Compound, Symmetry, Theory, Energy spacing of the two uppermost valence bands [eV]
ZrLa₃Cs₃Se₈, R3̄m, r2SCAN+rVV10, 0.00
Nd₄Si₂O₇Se₃, I4₁/amd, DFT-r2SCAN, 0.13
FrTl3Cl8, P-3m1, r2SCAN+rVV10, 0.29
HfLiKCl₆, P3̄1c, r2SCAN+rVV10, 0.00
HfTl₂I₆, R3̄, r2SCAN+rVV10, 0.11
Sr₃Tl₂I₈, C2/m, r2SCAN+rVV10, 0.04
K2TlIrBr6, R-3, r2SCAN+rVV10, 0.06
TiNaRb₃O₄, P2₁/c, DFT-r2SCAN, 0.00